Compound; Symmetry; Functional; one-shot GW bandgap correction ΔEg on top of HSE06 [eV]
cubic Hg3Te2Br2; I213, No. 199; derived from G0W0 from HSE06; 0.65